DFT results

| crystal | symmetry | method | result |
|---|---|---|---|
| Cd₂SnGeO₆ | R3 | SevenNet-l3i5+D3(BJ) (machine-learned potential) | unit-cell volume (hexagonal axes) 348.9 Å³; number of formula units Z 3 |
| Cd₅SSe₄ | I4/m | PBEsol | volume of the conventional unit cell 433.5 Å³; number of formula units Z 2 |